Compound & Space group & System & Method & Remark & Result \\
\hline
Cs2YF5 & P4/mmm & - & r²SCAN & - & principal EFG component V_zz at the Cs site -3.92 ×10²¹ V/m²; cesium electric field gradient (EFG) asymmetry parameter 0.42; absolute value of the nuclear quadrupole coupling constant of cesium 0.326 MHz; highest ν_NQR(Cs) 0.068 MHz; principal EFG component V_zz at the Y site 6.88 ×10²¹ V/m²; yttrium electric field gradient (EFG) asymmetry parameter 0.00 \\
MgRh2Ir & Imm2 & - & r²SCAN & - & C44 95.9 GPa; C55 101 GPa; C66 81.5 GPa \\
Sm(IO3)3 & P21/c & F on O's site, site 4e at 0.36 0.66 0.05 & HSE06 & 4f levels left out & donor level (1+/0) above E_v 2.44 eV; donor level (1+/0) below E_c 2.55 eV; acceptor level (0/1-) above E_v 2.91 eV; acceptor level (0/1-) below E_c 2.08 eV \\
CuMn2Br5 & Cm & - & r²SCAN+U+rVV10 & - & atomic volume 31 Å³ per atom \\
rock-salt LaS & Fm-3m & - & r²SCAN+rVV10 & - & lightness (L*) 65; color coordinate a* 31; CIE b* 17; C* 36 \\
Pd3Si & Pnma & - & r²SCAN with spin–orbit coupling & The undoped crystal's own electrons and holes change the coefficient by 10 μV/K or more up to 10²¹ per cm³ at 300 K, up to 10²¹ at 600 K and up to 10²¹ at 900 K, and the second set's often at heavier doping and lower temperature too. Those values, of which some even have their sign reversed, hang on the overlap, and on giving electrons and holes the same relaxation time & intrinsic Seebeck coefficient along the a axis at 300 K -2 uV/K; intrinsic Seebeck coefficient along the a axis at 600 K 0 uV/K; intrinsic Seebeck coefficient along the a axis at 900 K -1 uV/K; undoped b-axis Seebeck coefficient at 300 K -8 uV/K; undoped b-axis Seebeck coefficient at 600 K 1 uV/K; undoped b-axis Seebeck coefficient at 900 K 8 uV/K \\
VIrPb & F-43m & - & PET-OMat-S (machine-learned potential) & - & bulk modulus 158 GPa \\
TaCoSi & Pnma & - & r²SCAN & - & calculated density 11.38 g cm⁻³; ΔE vs. competing phases -119 meV/atom; atomisation energy per atom 6.46 eV atom⁻¹; N(E_F) 0.22 per eV per atom \\
C32H26O2 & P-1 & - & r²SCAN+rVV10 & - & hole effective mass m_h* at 18° to the [1−11] axis 2.7 m₀; hole effective mass m_h* at 17° to the [111] axis 8.4 m₀; hole effective mass m_h* at 7° to the [10−1] axis 30 m₀ \\
CsNaPdAs2 & Cmcm & - & r²SCAN+rVV10 & - & electron DOS mass m_de 2.6 m₀; conduction band effective density of states N_c at 300 K 1.1e+20 cm^-3; energy separation between the two lowest conduction bands 0.00 eV; m_h 0.61 m₀; hole DOS mass m_dh 1.4 m₀; effective density of states for holes at T = 300 K 4.3e+19 cm^-3 \\
Ti3BiTe & P4/nmm & - & r²SCAN & - & largest atom-resolved magnetic moment 1.04 μB; J_s 0.00 T; absolute value of the spin polarization at E_F 0.00 %; energy of the lowest non-ferromagnetic order relative to the ferromagnetic state -18 meV per magnetic atom \\
alpha-AgI3O8 & - & native Ag interstitial, in equilibrium with the phases into which the crystal would decompose & r²SCAN with HSE06 band edges & - & defect formation enthalpy with the Fermi energy at midgap 1.37 eV \\
Ni3Pt2Ga8 & Cmmm & - & r²SCAN & - & g(E_F) 0.37 per eV per atom \\
Ba2Mg4AuGe3 & P-4m2 & - & r²SCAN & - & wavelength of the reflectance dip 560 nm; reflectance at the dip minimum 36 % \\
In5Te6 & C2/m & - & r²SCAN+rVV10 & - & reflectance at a wavelength of 450 nm 53 %; reflectance at a wavelength of 550 nm 44 %; reflectance at a wavelength of 633 nm 36 %; reflectance at a wavelength of 650 nm 34 % \\
ThCr2Si2-type BaRh2As2 & - & - & HSE06 & - & N(E) within ~0.2 eV of E_F 0.422 states/eV per atom \\
HgSn3SbAs & P21/m & - & r²SCAN+rVV10 & - & Re(ε) at 633 nm -29; imaginary relative permittivity (2nk) at 633 nm 24 \\
YCrSnO6 & Cc & - & r²SCAN+U & - & J_s 0.11 T \\
Heusler HfPd2Al & Fm-3m & - & r²SCAN & - & formation energy per atom -0.9 eV atom⁻¹ \\
KTlI2 & R-3m & at 4 GPa & r²SCAN & - & electron effective mass 0.37 m₀ \\
Li2Bi2O2SSe & P4mm & - & rVV10 & - & G_H 31.06 GPa; aggregate Young's modulus Y (VRH) 80.38 GPa; C11 130.0 GPa; C12 52.31 GPa; C13 38.40 GPa \\
Cd4TeSeS2 & I-42m & S on Te's site, in the growth that favours it most & r²SCAN+rVV10 with HSE06 band edges & - & energy of formation for net charge +2 with the electron chemical potential at the VBM 0.88 eV; energy of formation for net charge 0 with the electron chemical potential at the VBM -0.10 eV \\
HgFe(SCN)4 & I-4 & - & r²SCAN & - & m_e* in the ab plane 1.5 m₀; electron effective mass along the c axis 4.5 m₀ \\
PtC10N2H10Cl4 & C2/m & - & r²SCAN+rVV10 & - & 2p orbital population per C atom (occupied states) 2.6; occupied C 2p band center relative to the valence band maximum -6.06 eV; 3p orbital population per Cl atom (occupied states) 5.5; occupied Cl 3p band center relative to the valence band maximum -2.63 eV \\